Simulation summary

NaCl-type ZrAs was studied in DFT (r2SCAN), where its formation enthalpy equals -1.3 eV/atom.